According to PET-OMAD-S (machine-learned potential), NaInS₂ in C2/m, No. 12 has a cell volume (Z = 2) of 166.2 Å³.
At the GGA-PBE level, Ga₄AsP₃ in P4̄3m, No. 215 shows a cell volume of 175.5 Å³ and a number of formula units Z of 1.
At the PET-MAD-S 1.6 (machine-learned potential) level, ZrO₂ in P4₂/nmc, No. 137 shows a cell volume (6 atoms) of 67.84 Å³ and a volume per atom of 11.31 Å³.
At the vdW-DF2 level, In₃Al₂P₄Sb in R3m, No. 160 shows a cell volume (hexagonal axes) of 826.4 Å³ and a number of formula units Z of 3.
According to r²SCAN, LuTi₂TaO₈ in I4̄m2, No. 119 has a cell volume of 292.3 Å³ and a number of formula units Z of 2.
At the r²SCAN+rVV10 level, W₂Be₁₀C₇ in R3̄m, No. 166 shows a cell volume (hexagonal axes) of 421.2 Å³ and a number of atoms in the cell of 57.
At the r²SCAN level, BaCdPH in P6₃mc, No. 186 shows a cell volume (Z = 2) of 186.0 Å³.
At the r²SCAN level, La₃Ni₂Ga₃ in C2/m, No. 12 shows a cell volume (Z = 2) of 356.6 Å³.